PBEsol run on HfAgGe (I4/mmm) finished: cell volume V = 210.7 Å³, number of formula units Z = 4
MACE-MPA-0 (machine-learned potential) run on Au2Co3Mn2NNi (Fmm2) finished: cell volume = 443.8 Å³, number of formula units Z = 4
r2SCAN run on Ti(SO4)(OH)2 (P21/c) finished: unit cell volume (40 atoms) = 450.8 Å³
r2SCAN run on CCo6Hf2 (Fm-3m) finished: volume of the unit cell (Z = 4) = 411.2 Å³
mBEEF run on BaGa2H2 (P-3m1) finished: unit cell volume (Z = 1) = 90.51 Å³
PET-OMat-S (machine-learned potential) run on Nb3Si2 (P4/mbm) finished: unit-cell volume = 160.9 Å³, number of atoms in the cell = 10
LDA run on InF3 (indium(III) fluoride) (Pm-3m) finished: volume of the unit cell (4 atoms) = 67.85 Å³
r2SCAN+rVV10 run on HgSe7Sn3 (R-3) finished: unit cell volume (hexagonal axes) = 1757 Å³, number of atoms in the cell = 66, volume per atom = 26.62 Å³
PBE run on Pt5Sc3 (P4/mmm) finished: cell volume V = 135.4 Å³, number of formula units Z = 1
PET-OMAD-S (machine-learned potential) run on CaCu2Si (P63/mmc) finished: cell volume V = 139.5 Å³, number of formula units Z = 2
Stillinger-Weber (force field) run on Cd5S5SeZn (P2) finished: cell volume = 292.9 Å³, number of formula units Z = 1
r2SCAN run on BiO8RbSe2 (P-3) finished: volume of the conventional unit cell = 214.3 Å³, number of formula units Z = 1
r2SCAN+D3(BJ) run on AsCuGa2S2 (I-4m2) finished: unit cell volume = 235.9 Å³, number of formula units Z = 2
HSE06 run on Cs3Cu3Sb2 (R-3m) finished: volume of the unit cell (hexagonal axes, 24 atoms) = 862.1 Å³
r2SCAN run on Hf2ZrPd4Si4 (Immm) finished: volume of the unit cell (22 atoms) = 350.6 Å³
PBEsol run on Cr2Mo2TaVW2 (P-4m2) finished: volume of the unit cell (Z = 1) = 114.8 Å³
HSE06 run on SiSn (P4122) finished: unit cell volume = 214.5 Å³, number of formula units Z = 4
r2SCAN run on La2Pd4P3 (I-4m2) finished: cell volume V = 340.4 Å³, number of formula units Z = 2
PBEsol run on sphalerite (zinc(II) sulfide) finished: unit cell volume (Z = 4) = 153.9 Å³
PET-OMat-S (machine-learned potential) run on AgCuF3 (Pm-3m) finished: conventional cell volume = 64.66 Å³, number of atoms in the cell = 5, volume per atom = 12.93 Å³
rev-vdW-DF2 run on Br6Cs2GaSb (R-3) finished: unit cell volume (hexagonal axes, Z = 3) = 1106 Å³
rVV10 run on AsS4Sc (P-1) finished: unit cell volume = 276.4 Å³, number of formula units Z = 2
r2SCAN run on Ag3IrMg6 (P21/m) finished: cell volume V = 355.8 Å³, number of atoms in the cell = 20
PET-OMAD-S (machine-learned potential) run on NaCl-type yttrium monosulphide finished: unit cell volume (8 atoms) = 162.6 Å³